Computed values

## As3La10Sn3 (P-62m)
r2SCAN results
average net Bader charge per La atom: 1.13 e
average net Bader charge per Sn atom: -1.87 e
average net Bader charge per As atom: -1.76 e

## InGa3Te4 (P63mc)
r2SCAN+rVV10 results
average net Bader charge per In atom: 0.59 e
average net Bader charge per Ga atom: 0.48 e
average net Bader charge per Te atom: -0.51 e

## Ba2FeS3 (Pnma)
r2SCAN+rVV10 results
average net Bader charge per Ba atom: 1.46 e
average net Bader charge per Fe atom: 0.95 e
average net Bader charge per S atom: -1.29 e

## CsGdMnO3 (Cmcm)
r2SCAN+U results
average net Bader charge per Cs atom: 0.82 e
average net Bader charge per Gd atom: 2.09 e
average net Bader charge per Mn atom: 1.33 e
average net Bader charge per O atom: -1.41 e

## AuGaLa4O (Cmcm)
r2SCAN results
average net Bader charge per La atom: 1.35 e
average net Bader charge per Au atom: -2.06 e
average net Bader charge per Ga atom: -1.89 e
average net Bader charge per O atom: -1.45 e

## In7GaBi4 (C2/m)
r2SCAN+rVV10 results
average net Bader charge per In atom: 0.21 e
average net Bader charge per Ga atom: -0.07 e
average net Bader charge per Bi atom: -0.36 e

## K6MnTe4 (P63mc)
r2SCAN+rVV10 results
average net Bader charge per K atom: 0.78 e
average net Bader charge per Mn atom: 0.91 e
average net Bader charge per Te atom: -1.40 e

## TiV2MoO6 (R3)
r2SCAN+U results
average net Bader charge per Ti atom: 2.33 e
average net Bader charge per V atom: 1.77 e
average net Bader charge per Mo atom: 1.94 e
average net Bader charge per O atom: -1.30 e

## Sc4SiS2 (Cmcm)
r2SCAN results
average net Bader charge per Sc atom: 1.43 e
average net Bader charge per Si atom: -2.25 e
average net Bader charge per S atom: -1.73 e

## CuTi3S6 (R-3)
r2SCAN results
average net Bader charge per Cu atom: 0.69 e
average net Bader charge per Ti atom: 1.80 e
average net Bader charge per S atom: -1.01 e

## BiLiSe4Sn2 (P2/m)
r2SCAN+rVV10 results
average net Bader charge per Li atom: 0.90 e
average net Bader charge per Bi atom: 1.06 e
average net Bader charge per Sn atom: 0.96 e
average net Bader charge per Se atom: -0.97 e

## B2K2O10Se3 (Pnma)
r2SCAN results
average net Bader charge per K atom: 0.89 e
average net Bader charge per B atom: 2.44 e
average net Bader charge per Se atom: 2.06 e
average net Bader charge per O atom: -1.28 e